Simulation summary

| Compound | Symmetry | Functional | Result |
|---|---|---|---|
| Co(N2H5)2(SO4)2 | P-1, No. 2 | r2SCAN+U+rVV10 | mean Bader charge (Co) 1.45 e; mean Bader charge (N) -0.80 e; mean Bader charge (H) 0.50 e; mean Bader charge (S) 4.07 e; mean Bader charge (O) -1.42 e |
| Mg2Rh3In | Cmmm, No. 65 | DFT (r2SCAN) | mean Bader charge (Mg) 1.59 e; mean Bader charge (Rh) -1.25 e; mean Bader charge (In) 0.55 e |
| La2Pt3Zn4Ga | P-4m2 | DFT (r2SCAN) | mean Bader charge (La) 1.64 e; mean Bader charge (Pt) -1.33 e; mean Bader charge (Zn) 0.18 e; mean Bader charge (Ga) -0.02 e |
| Ag2Au2Ga | Cmcm, No. 63 | DFT (r2SCAN) | mean Bader charge (Ag) 0.16 e; mean Bader charge (Au) -0.48 e; mean Bader charge (Ga) 0.63 e |
| geminite (CuHAsO4·H2O) | - | r2SCAN+U+rVV10 | mean Bader charge (Cu) 1.33 e; mean Bader charge (H) 0.65 e; mean Bader charge (As) 2.84 e; mean Bader charge (O) -1.22 e |
| Ca2Au4InGe3 | P-4m2 | DFT (r2SCAN) | mean Bader charge (Ca) 1.47 e; mean Bader charge (Au) -0.91 e; mean Bader charge (In) 0.54 e; mean Bader charge (Ge) 0.05 e |
| NiIr | R-3m, No. 166 | DFT (r2SCAN) | mean Bader charge (Ni) 0.30 e; mean Bader charge (Ir) -0.30 e |
| Mn2ScZrS6 | R3, No. 146 | DFT (r2SCAN) | mean Bader charge (Mn) 1.33 e; mean Bader charge (Sc) 1.89 e; mean Bader charge (Zr) 2.23 e; mean Bader charge (S) -1.13 e |
| Hf2Co3Ni | R-3m | DFT (r2SCAN) | mean Bader charge (Hf) 1.42 e; mean Bader charge (Co) -0.66 e; mean Bader charge (Ni) -0.87 e |
| Ba3Sn4P6 | P21/m | r2SCAN+rVV10 | mean Bader charge (Ba) 1.42 e; mean Bader charge (Sn) 0.69 e; mean Bader charge (P) -1.17 e |
| ordered Cs1.5Na0.5InBr3 | C2/m, No. 12 | r2SCAN+rVV10 | mean Bader charge (Cs) 0.83 e; mean Bader charge (Na) 0.89 e; mean Bader charge (In) 0.71 e; mean Bader charge (Br) -0.80 e |
| K2PbNpS4 | P2/m, No. 10 | r2SCAN+rVV10 | mean Bader charge (K) 0.81 e; mean Bader charge (Pb) 1.05 e; mean Bader charge (Np) 2.04 e; mean Bader charge (S) -1.18 e |
| TaTe4I | P-1, No. 2 | r2SCAN+rVV10 | mean Bader charge (Ta) 1.34 e; mean Bader charge (Te) -0.23 e; mean Bader charge (I) -0.41 e |
| Hf6AuAs2 | P-62m, No. 189 | DFT (r2SCAN) | mean Bader charge (Hf) 1.03 e; mean Bader charge (Au) -2.40 e; mean Bader charge (As) -1.89 e |
| Ir4Al | I4/m, No. 87 | DFT (r2SCAN) | mean Bader charge (Ir) -0.56 e; mean Bader charge (Al) 2.24 e |
| CH6ClNO | Pbcm | r2SCAN+rVV10 | mean Bader charge (C) 0.27 e; mean Bader charge (H) 0.31 e; mean Bader charge (O) -0.76 e; mean Bader charge (N) -0.63 e; mean Bader charge (Cl) -0.75 e |
| NbW2Mo8 | C2/m, No. 12 | DFT (r2SCAN) | mean Bader charge (Nb) 0.72 e; mean Bader charge (W) -0.16 e; mean Bader charge (Mo) -0.05 e |
| YCo3P2 | Pmmn, No. 59 | DFT (r2SCAN) | mean Bader charge (Y) 1.71 e; mean Bader charge (Co) -0.01 e; mean Bader charge (P) -0.85 e |
| MgCo5MnO12 | P1, No. 1 | r2SCAN+U+rVV10 | mean Bader charge (Mg) 1.77 e; mean Bader charge (Co) 1.60 e; mean Bader charge (Mn) 1.99 e; mean Bader charge (O) -0.98 e |
| Ba6PdSe5 | C2/m, No. 12 | r2SCAN+rVV10 | mean Bader charge (Ba) 1.41 e; mean Bader charge (Pd) -1.28 e; mean Bader charge (Se) -1.43 e |
| Sc6PdCu2 | Immm, No. 71 | DFT (r2SCAN) | mean Bader charge (Sc) 1.11 e; mean Bader charge (Pd) -2.92 e; mean Bader charge (Cu) -1.88 e |
| CaY2ScSe4 | P2/m, No. 10 | DFT (r2SCAN) | mean Bader charge (Ca) 1.41 e; mean Bader charge (Y) 1.72 e; mean Bader charge (Sc) 1.58 e; mean Bader charge (Se) -1.61 e |
| LaInBi2 | P4/mmm, No. 123 | r2SCAN+rVV10 | mean Bader charge (La) 1.34 e; mean Bader charge (In) 0.14 e; mean Bader charge (Bi) -0.74 e |
| Ba4In6O13 | Iba2, No. 45 | DFT (r2SCAN) | mean Bader charge (Ba) 1.56 e; mean Bader charge (In) 1.87 e; mean Bader charge (O) -1.35 e |
| Cs4SrGe3Se9 | R3, No. 146 | r2SCAN+rVV10 | mean Bader charge (Cs) 0.79 e; mean Bader charge (Sr) 1.53 e; mean Bader charge (Ge) 1.03 e; mean Bader charge (Se) -0.86 e |
| Zr3Au4Ge2 | P-62m | DFT (r2SCAN) | mean Bader charge (Zr) 1.68 e; mean Bader charge (Au) -0.88 e; mean Bader charge (Ge) -0.76 e |
| KCuPdS5 | P21/m | DFT (r2SCAN) | mean Bader charge (K) 0.85 e; mean Bader charge (Cu) 0.54 e; mean Bader charge (Pd) 0.30 e; mean Bader charge (S) -0.34 e |
| CoB | Cmcm | DFT (r2SCAN) | mean Bader charge (Co) 0.25 e; mean Bader charge (B) -0.25 e |
| Ag2PdCl6 | Pnnm | DFT (r2SCAN) | mean Bader charge (Ag) 0.71 e; mean Bader charge (Pd) 1.00 e; mean Bader charge (Cl) -0.40 e |
| PuRu2Si2 | I4/mmm, No. 139 | DFT (r2SCAN) | mean Bader charge (Pu) 1.51 e; mean Bader charge (Ru) -1.01 e; mean Bader charge (Si) 0.26 e |
| Ca3SeF3 | R-3, No. 148 | DFT (r2SCAN) | mean Bader charge (Ca) 1.54 e; mean Bader charge (Se) -1.49 e; mean Bader charge (F) -0.88 e |
| HfCu4Ag | F-43m | DFT (r2SCAN) | mean Bader charge (Hf) 1.71 e; mean Bader charge (Cu) -0.32 e; mean Bader charge (Ag) -0.42 e |